{"compound": "PrBr3 (praseodymium bromide)", "space_group": "#176", "system": "temperature: 300 K", "method": "r2SCAN+rVV10", "lattice thermal conductivity [W/(m K)]": 1.9, "isotopically pure lattice thermal conductivity [W/(m K)]": 1.9, "lattice thermal conductivity in 100 nm grains [W/(m K)]": 1.5, "lattice thermal diffusivity [mm²/s]": 1.4, "isochoric heat capacity [MJ/(m³ K)]": 1.33, "heat capacity weighted anharmonic linewidth percent of frequency": 2.1}
{"compound": "Sn5O2(PO4)2", "space_group": "P-1", "system": "at 300 K", "method": "r²SCAN", "lattice thermal conductivity (a) [W/(m K)]": 0.67, "lattice thermal conductivity (b) [W/(m K)]": 0.76, "lattice thermal conductivity (c) [W/(m K)]": 0.64}
{"compound": "CaZnF4", "space_group": "I41/a", "system": "at 300 K", "method": "r²SCAN", "lattice thermal conductivity [W/(m K)]": 2.2, "isotopically pure lattice thermal conductivity [W/(m K)]": 2.2, "lattice thermal conductivity in 100 nm grains [W/(m K)]": 2.0, "lattice thermal diffusivity [mm²/s]": 0.76, "isochoric heat capacity [MJ/(m³ K)]": 2.83, "heat capacity weighted anharmonic linewidth percent of frequency": 6.3}
{"compound": "MoPO4", "space_group": "#63", "system": "temperature: 300 K", "method": "r2SCAN+U", "lattice thermal conductivity [W/(m K)]": 25, "isotopically pure lattice thermal conductivity [W/(m K)]": 26, "lattice thermal conductivity in 100 nm grains [W/(m K)]": 12, "lattice thermal diffusivity [mm²/s]": 11, "isochoric heat capacity [MJ/(m³ K)]": 2.27, "heat capacity weighted anharmonic linewidth percent of frequency": 0.93}
{"compound": "InNbO4", "space_group": "Pnc2", "system": "at 600 K", "method": "r²SCAN", "lattice thermal conductivity (a) [W/(m K)]": 5.1, "lattice thermal conductivity (b) [W/(m K)]": 4.6, "lattice thermal conductivity (c) [W/(m K)]": 3.4}
{"compound": "α-zinc metaphosphate", "system": "temperature: 300 K", "method": "r²SCAN", "lattice thermal conductivity (a) [W/(m K)]": 2.8, "lattice thermal conductivity (b) [W/(m K)]": 2.5, "lattice thermal conductivity (c) [W/(m K)]": 7.8}
{"compound": "Pr3Si2O8Cl", "space_group": "C2/c", "system": "at 300 K", "method": "r²SCAN", "lattice thermal conductivity [W/(m K)]": 1.8, "isotopically pure lattice thermal conductivity [W/(m K)]": 1.9, "lattice thermal conductivity in 100 nm grains [W/(m K)]": 1.5, "lattice thermal diffusivity [mm²/s]": 0.88, "isochoric heat capacity [MJ/(m³ K)]": 2.10, "heat capacity weighted anharmonic linewidth percent of frequency": 3.2}
{"compound": "tetradymite (Bi14Te13S8)", "system": "temperature: 300 K", "method": "r2SCAN+rVV10", "lattice thermal conductivity (a) [W/(m K)]": 1.5, "lattice thermal conductivity (b) [W/(m K)]": 1.5, "lattice thermal conductivity (c) [W/(m K)]": 0.46}
{"compound": "MgMnO3 ilmenite", "system": "temperature: 600 K", "method": "r2SCAN+U", "lattice thermal conductivity (a) [W/(m K)]": 11, "lattice thermal conductivity (b) [W/(m K)]": 11, "lattice thermal conductivity (c) [W/(m K)]": 8.1}
{"compound": "CaRuO3", "space_group": "Cmcm", "system": "at 600 K", "method": "r²SCAN", "lattice thermal conductivity (a) [W/(m K)]": 12, "lattice thermal conductivity (b) [W/(m K)]": 4.4, "lattice thermal conductivity (c) [W/(m K)]": 7.3}
{"compound": "PbAs2O4 (lead arsenite)", "space_group": "#14", "system": "temperature: 600 K", "method": "r²SCAN", "lattice thermal conductivity [W/(m K)]": 0.69, "isotopically pure lattice thermal conductivity [W/(m K)]": 0.69, "lattice thermal conductivity in 100 nm grains [W/(m K)]": 0.64, "lattice thermal diffusivity [mm²/s]": 0.31, "isochoric heat capacity [MJ/(m³ K)]": 2.22, "heat capacity weighted anharmonic linewidth percent of frequency": 7.3}
{"compound": "CrO (chromium(II) oxide)", "space_group": "#66", "system": "temperature: 600 K", "method": "r2SCAN+U", "lattice thermal conductivity (a) [W/(m K)]": 21, "lattice thermal conductivity (b) [W/(m K)]": 21, "lattice thermal conductivity (c) [W/(m K)]": 19}
{"compound": "CaMg4S5", "space_group": "#12", "system": "temperature: 300 K", "method": "r²SCAN", "lattice thermal conductivity (a) [W/(m K)]": 5.9, "lattice thermal conductivity (b) [W/(m K)]": 6.9, "lattice thermal conductivity (c) [W/(m K)]": 5.6}
{"compound": "BaAu2SnSe3S", "space_group": "#1", "system": "temperature: 300 K", "method": "r2SCAN+rVV10", "lattice thermal conductivity [W/(m K)]": 0.81, "isotopically pure lattice thermal conductivity [W/(m K)]": 0.81, "lattice thermal conductivity in 100 nm grains [W/(m K)]": 0.65, "lattice thermal diffusivity [mm²/s]": 0.57, "isochoric heat capacity [MJ/(m³ K)]": 1.41, "heat capacity weighted anharmonic linewidth percent of frequency": 3.9}
{"compound": "AgScZrS4", "space_group": "#74", "system": "temperature: 600 K", "method": "r²SCAN", "lattice thermal conductivity [W/(m K)]": 1.3, "isotopically pure lattice thermal conductivity [W/(m K)]": 1.3, "lattice thermal conductivity in 100 nm grains [W/(m K)]": 1.0, "lattice thermal diffusivity [mm²/s]": 0.68, "isochoric heat capacity [MJ/(m³ K)]": 1.83, "heat capacity weighted anharmonic linewidth percent of frequency": 6.2}
{"compound": "PtGe2 (platinum digermanide)", "space_group": "#58", "system": "temperature: 600 K", "method": "r²SCAN", "remark": "metallic, and in good metals electrons carry most of the heat; by r2SCAN, their part is 27 W/(m K) at 300 K; the lattice part leaves out scattering by electrons, so may be too high", "lattice thermal conductivity (a) [W/(m K)]": 3.7, "lattice thermal conductivity (b) [W/(m K)]": 4.3, "lattice thermal conductivity (c) [W/(m K)]": 1.9}
{"compound": "La5GaSe8", "space_group": "I-4", "system": "at 300 K", "method": "r2SCAN+rVV10", "lattice thermal conductivity (a) [W/(m K)]": 0.72, "lattice thermal conductivity (b) [W/(m K)]": 0.72, "lattice thermal conductivity (c) [W/(m K)]": 0.82}
{"compound": "Li5TaO5", "space_group": "#15", "system": "temperature: 300 K", "method": "r²SCAN", "lattice thermal conductivity (a) [W/(m K)]": 3.5, "lattice thermal conductivity (b) [W/(m K)]": 3.5, "lattice thermal conductivity (c) [W/(m K)]": 3.3}
{"compound": "Ag2TeO5", "space_group": "#9", "system": "temperature: 300 K", "method": "r²SCAN", "lattice thermal conductivity (a) [W/(m K)]": 1.6, "lattice thermal conductivity (b) [W/(m K)]": 1.2, "lattice thermal conductivity (c) [W/(m K)]": 1.6}
{"compound": "GaIrS3", "space_group": "#11", "system": "temperature: 600 K", "method": "r2SCAN+rVV10", "lattice thermal conductivity (a) [W/(m K)]": 5.9, "lattice thermal conductivity (b) [W/(m K)]": 15, "lattice thermal conductivity (c) [W/(m K)]": 0.93}
{"compound": "ZnGaAlSe4", "space_group": "I-4", "system": "at 600 K", "method": "r²SCAN", "lattice thermal conductivity [W/(m K)]": 4.0, "isotopically pure lattice thermal conductivity [W/(m K)]": 4.1, "lattice thermal conductivity in 100 nm grains [W/(m K)]": 2.5, "lattice thermal diffusivity [mm²/s]": 2.4, "isochoric heat capacity [MJ/(m³ K)]": 1.68, "heat capacity weighted anharmonic linewidth percent of frequency": 1.9}
{"compound": "orthorhombic lithium magnesium nitride", "system": "temperature: 600 K", "method": "r²SCAN", "lattice thermal conductivity (a) [W/(m K)]": 4.6, "lattice thermal conductivity (b) [W/(m K)]": 5.0, "lattice thermal conductivity (c) [W/(m K)]": 4.9}
{"compound": "Nb21S8", "space_group": "I4/m", "system": "at 600 K", "method": "r²SCAN", "remark": "metallic, and in good metals electrons carry most of the heat; the lattice part leaves out scattering by electrons, so may be too high", "lattice thermal conductivity [W/(m K)]": 4.0, "isotopically pure lattice thermal conductivity [W/(m K)]": 4.0, "lattice thermal conductivity in 100 nm grains [W/(m K)]": 3.1, "lattice thermal diffusivity [mm²/s]": 1.6, "isochoric heat capacity [MJ/(m³ K)]": 2.45, "heat capacity weighted anharmonic linewidth percent of frequency": 1.7}
{"compound": "Dy2NiMnO6 double perovskite", "system": "temperature: 300 K", "method": "r2SCAN+U", "lattice thermal conductivity (a) [W/(m K)]": 7.0, "lattice thermal conductivity (b) [W/(m K)]": 7.1, "lattice thermal conductivity (c) [W/(m K)]": 7.3}